DFT results

Sc2Cu5Ga3 (R-3m) (spin-orbit: if heavy) was studied in r2SCAN, where its α²F-weighted log-average phonon energy from r2SCAN, including any correction for SOC equals 12.2 meV, its r2SCAN London penetration depth λL in the clean limit, including any SOC correction equals 53 nm, its r2SCAN superconducting coherence length in the clean limit, including any spin-orbit correction equals 1288 nm, its electron–phonon coupling constant times mean square phonon energy (r2SCAN, including any spin–orbit correction) equals 112 meV² and its thermodynamic critical field Hc at 0 K equals 4 mT.
Within r2SCAN, YRuSi3 (I4mm) (spin-orbit: if heavy) is found to have an α²F-weighted log-average phonon energy from r2SCAN, including any correction for SOC of 20.4 meV, a r2SCAN London penetration depth λL in the clean limit, including any SOC correction of 56 nm, a r2SCAN superconducting coherence length in the clean limit, including any spin-orbit correction of 150 nm, a superconducting gap variation across the Fermi surface (r2SCAN, SOC-corrected where applicable) of 52 % and an electron–phonon coupling constant times mean square phonon energy (r2SCAN, including any spin–orbit correction) of 372 meV².